Simulation summary

crystal; space group; case; functional; result
ZnAs2; Pna21; -; B1WC; median energy of optical excitations 4.593 eV
KAgPtF6; #149; -2% biaxial strain parallel to (0001); DFT (r2SCAN); "median energy of optical excitations 7.809 eV; E(ε) − E(0) 2.400 meV atom⁻¹; average in-plane normal stress (+ tensile, − compressive) -1.086 GPa"